[SevenNet-0 (machine-learned potential)] fcc Ru: volume of the unit cell (4 atoms) = 55.78 Å³
[r2SCAN] Na2O7TeU (space group Imma, no. 74): unit-cell volume = 612.5 Å³, number of atoms in the cell = 44